DFT results

Q: What does r²SCAN give for TiTa<sub>4</sub>Re<sub>5</sub> (P4/mmm, tetragonal)?
A: The unit-cell volume is 159.7 Å³ and the number of formula units Z is 1.

Task: estimate the r²SCAN result for Mg<sub>3</sub>Cu<sub>2</sub>Si<sub>2</sub> (Pbcm, orthorhombic).
Answer: unit-cell volume (28 atoms) 455.8 Å³

Task: estimate the r2SCAN+rVV10 result for AgTaCl<sub>7</sub> (P-1, triclinic).
Answer: unit-cell volume 488.0 Å³ and number of formula units Z 2

Q: What does r²SCAN give for KCuTeS<sub>3</sub> (Cmcm, orthorhombic)?
A: The unit-cell volume (Z = 4) is 551.8 Å³.

Task: estimate the GGA-PBE result for WMoN<sub>2</sub> (P-3m1, trigonal).
Answer: unit-cell volume 40.65 Å³ and number of formula units Z 1

Q: What does HSEsol give for Rb<sub>2</sub>PaCl<sub>6</sub> (Fm-3m, cubic)?
A: The unit-cell volume is 1147 Å³ and the number of atoms in the cell is 36.

Q: What does r²SCAN give for Mg<sub>2</sub>NiO<sub>3</sub> (Immm, orthorhombic)?
A: The unit-cell volume is 110.2 Å³ and the number of atoms in the cell is 12.

Q: What does PET-MAD-S 1.6 (machine-learned potential) give for PbFCl-type CaFCl?
A: The unit-cell volume (Z = 2) is 103.0 Å³ and the volume per atom is 17.17 Å³.